First-principles data

chalcopyrite BeGeP2, temperature: 300, mass of: Be, mass: 27.0; Boltzmann equation in r2SCAN, with Be's mass set to 27; share of κ_lat due to interband phonon tunnelling at room temperature (r2SCAN, Boltzmann equation, mass substitution on one element): 1.00 %; four-phonon contribution to the total scattering rate of heat-carrying phonons at room temperature with one element's mass modified (BTE, r2SCAN): 5.0 %; mean free path Λ_50 at which the normalized cumulative κ_lat reaches 0.5 (r²SCAN BTE, one element's mass modified, T = 300 K): 320.8 nm; lattice thermal conductivity along the a axis at room temperature from the Boltzmann transport equation in r2SCAN with the atomic mass of one element changed: 48.27 W/m·K; b-axis lattice thermal conductivity at room temperature (BTE, r2SCAN) with the atomic mass of one element changed: 48.27 W/m·K; r²SCAN Boltzmann transport lattice thermal conductivity κ_lat along c at room temperature with an artificial mass for one element: 52.19 W/m·K